First-principles data

TcAgNaCl6 (P-31c, No. 163) was studied in r²SCAN, where its E_hull equals 14 meV/atom, its cohesive energy of the solid equals 3.18 eV per atom and its crystallographic density D_x equals 3.41 g/cm³.
UGaI6 (C2/m, No. 12) was studied in r2SCAN+rVV10, where its E_hull equals 132 meV/atom, its cohesive energy of the solid equals 2.99 eV per atom, its crystallographic density D_x equals 5.41 g/cm³ and its E_form (SOC) equals -0.771 eV per atom.
C16H14O4 (P-1) was studied in r2SCAN+rVV10, where its E_hull equals 200 meV/atom, its cohesive energy of the solid equals 5.16 eV per atom and its crystallographic density D_x equals 1.56 g/cm³.
potassium calcium bromide (KCaBr3) (Cmcm, No. 63) was studied in r2SCAN+rVV10, where its E_hull equals 0.0 meV/atom, its cohesive energy of the solid equals 3.72 eV per atom and its crystallographic density D_x equals 3.37 g/cm³.
pentafluorophosphorane (PF5) (I4/m, No. 87) was studied in r2SCAN+rVV10, where its E_hull equals 131 meV/atom, its cohesive energy of the solid equals 4.03 eV per atom and its crystallographic density D_x equals 3.11 g/cm³.
Within r2SCAN+rVV10, C10H10N2O3 (P-1, No. 2) is found to have an E_hull of 137 meV/atom, a cohesive energy of the solid of 5.09 eV per atom and a crystallographic density D_x of 1.63 g/cm³.
PbCoF4 (I41/a) was studied in r2SCAN+U, where its E_hull equals 44 meV/atom, its crystallographic density D_x equals 6.36 g/cm³ and its E_form (SOC) equals -2.357 eV per atom.
Within r2SCAN+rVV10, K3As11 (Pbcn, No. 60) is found to have an E_hull of 0.0 meV/atom, a cohesive energy of the solid of 2.93 eV per atom and a crystallographic density D_x of 3.73 g/cm³.
Within r2SCAN+rVV10, strontium hafnium sulfide (SrHfS3) (C2/m, No. 12) is found to have an E_hull of 92 meV/atom, a cohesive energy of the solid of 5.60 eV per atom, a crystallographic density D_x of 4.99 g/cm³ and an E_form (SOC) of -2.028 eV per atom.
Within r2SCAN+U+rVV10, Mn5NiO12 (C2/m, No. 12) is found to have an E_hull of 110 meV/atom and a crystallographic density D_x of 4.70 g/cm³.
Within r2SCAN+rVV10, BiSr4Se2 (Cmcm, No. 63) is found to have an E_hull of 66 meV/atom, a cohesive energy of the solid of 3.96 eV per atom, a crystallographic density D_x of 4.83 g/cm³ and an E_form (SOC) of -1.708 eV per atom.
Within r2SCAN+U, Rb3Ac3PuO8 (R-3m) is found to have an E_hull of 37 meV/atom and a crystallographic density D_x of 6.61 g/cm³.